Calculated properties

Crystal & Symmetry & Case & Theory & Remark & Result \\
\hline
Ta4Mo & I4/m & - & r2SCAN & - & electrical resistivity at 300 K 20.0 μΩ cm \\
AgAuZn4 & F-43m & - & r2SCAN & - & Zn–Zn nearest-neighbor distance 2.51 Å; closest Ag–Zn contact distance 2.94 Å; closest Au–Zn contact distance 2.94 Å \\
4H-SiC covered by a-Ba$_{0.8}$La$_{0.2}$O$_{1.1}$ & - & - & r2SCAN with hybrid band edges & a learned potential made the glass & hole barrier from 4H-SiC into Ba$_{0.8}$La$_{0.2}$O$_{1.1}$ 1.29 eV \\
monoclinic Na$_2$UV$_2$O$_6$ & C2/m & - & r2SCAN+U & - & hole effective mass along the b axis 0.95 m₀; hole effective mass at 14° from [101] 8.0 m₀; hole effective mass at 10° from [10$\bar{1}$] 32 m₀ \\
K5TcO4Cl2 & Amm2 & - & HSE06 & - & calculated E$_g$ 2.79 eV \\
tetragonal Er$_2$Cu$_2$In & P4/mbm & - & r2SCAN & - & unsigned quadrupole coupling constant (QCC) of In 186 MHz; position of the highest-frequency peak in the indium NQR spectrum 31.0 MHz \\
Zn$_{3}$PbTeSSe$_{2}$ & Cm, #8 & - & PBEsol+D3 & - & ΔE$_f$ -0.48 eV atom⁻¹ \\
CuZn2AlSe4 & I-42m & electrons & HSE06 + SOC & - & (S²σ/τ)_max at T = 300 K 1.6 ×10¹⁰ W/(m K² s); (S²σ/τ)_max at T = 600 K 4.2 ×10¹⁰ W/(m K² s); (S²σ/τ)_max at T = 900 K 7.6 ×10¹⁰ W/(m K² s) \\
monoclinic Pd$_2$Au$_3$Sn$_2$ & C2/m & - & r2SCAN & - & modulus of rigidity (G) 21.5 GPa; Young's modulus E 60.8 GPa; Poisson's coefficient ν 0.41; ρ 13.5 g/cm3; B 110 GPa; universal anisotropy index (5G_V/G$_R$ + K$_V$/K$_R$ − 6) 2.7 \\
trigonal BaBe$_2$(PO$_4$)$_2$ & P$\bar{3}$m1 & - & r2SCAN0 & - & volume 12.5 A^3/atom \\
YScTe3 & P21/m & - & r2SCAN+rVV10 & - & bulk-to-shear modulus ratio 1.77; longitudinal sound velocity v$_L$ 3.43 km s⁻¹; transverse wave speed c$_T$ 1.95 km s⁻¹; Debye-averaged speed of sound 2.17 km s⁻¹; Debye characteristic temperature 202 K; minimum lattice thermal conductivity κ$_{min}$ 0.40 W/(m K) \\
tetragonal ordered Mg$_{0.5}$Hg$_{0.5}$S & I$\bar{4}$2d & - & r2SCAN & - & centroid of the Mg-projected phonon DOS 257 cm-1; centroid of the Hg-projected phonon DOS 56 cm-1; centroid of the S-projected phonon DOS 238 cm-1 \\
monoclinic La$_3$Y$_3$Bi$_3$Te$_2$Se & Cm & - & HISS & - & volume 31.6 A^3/atom \\
monoclinic Os$_2$OCl$_8$ & C2/m & - & r2SCAN+rVV10 & - & energy separation to the next valence band of the same spin 0.07 eV \\
rhombohedral CaAg$_2$HgCl$_6$ & R3 & - & r2SCAN+rVV10 shifted to the HSE06 gap & - & real part of the refractive index at 589 nm with the electric field perpendicular to c 1.98; refractive index at 589 nm for light polarized along c 1.95 \\
tetragonal CuFeCrO$_4$ & P4$_1$22 & - & r2SCAN+U & - & calculated E$_g$ 0.68 eV \\